Computed values

GGA-PBEsol predicts that Al3As2Sb (I-4m2) (remark: doubtful) has a static dielectric constant of 13.

r²SCAN gives tetragonal Ti4VSiSb2 (I4/mcm) a largest atomic moment of 1.43 μB, a magnetisation of 0.00 T, a size of the spin polarisation at Fermi level of 0.0 % and a lead of parallel spins over the best other order of -60.1 meV per magnetic atom.

GGA-PBEsol gives BeAl2Rh3 (P-3m1) a computed band gap of 0.0 eV.

HSE06+D3 gives monoclinic LaBi2Te2I5 (Pm) a computed least direct gap of 1.81 eV, a density of 6.34 g/cm³ and an energy above competing phases of 40 meV/atom.